TiNbC [R-3m]; r2SCAN; average net Bader charge per Ti atom 1.14 e; average net Bader charge per Nb atom 0.93 e; average net Bader charge per C atom -2.07 e
Sc3Zn9Ga2 [Immm]; r2SCAN; average net Bader charge per Sc atom 1.54 e; average net Bader charge per Zn atom -0.43 e; average net Bader charge per Ga atom -0.39 e
Y2RuPdC [P4/mmm]; r2SCAN; average net Bader charge per Y atom 1.76 e; average net Bader charge per Ru atom -0.48 e; average net Bader charge per Pd atom -1.45 e; average net Bader charge per C atom -1.58 e
Ba8AgO2 [C2/c]; r²SCAN+rVV10; average net Bader charge per Ba atom 0.58 e; average net Bader charge per Ag atom -1.67 e; average net Bader charge per O atom -1.49 e